DFT results

## diamond-cubic Ge (space group Fd-3m), (111) surface, 13.0 Å film, hydrogen-capped
r2SCAN results
remark: doubtful: it includes the strain energy of another functional's geometry
excess energy per unit surface area vs. the bulk and free H2 molecules: 0.314 J m-2